First-principles data

Within r2SCAN+rVV10, without spin-orbit coupling, averaged at 300 K, over all directions, triclinic scandium thiophosphate (ScPS4) (space group P-1) is found to have an average effective mass of holes of 1.49 m_e.

stibioclaudetite (SbAsO3) was studied in r2SCAN, of the electrons alone, at long wavelengths, where its birefringence equals 0.134 and its refraction index equals 2.054.

Within DFT-r2SCAN, tetragonal AgRu2S2Cl (space group I4/mmm) is found to have a magnetic moment per atom of 0.00 μB per atom.

Within r2SCAN with HSE06 band edges, a Ga interstitial in triclinic Sr3Ga4O9 (space group P-1) (in the growth environment that most promotes this defect) (remark: further charges may be stable) is found to have an E_f(q = +3, E_F = E_VBM) of -6.87 eV, an E_f(q = +2, E_F = E_VBM) of -4.21 eV and an E_f(q = +1, E_F = E_VBM) of -1.97 eV.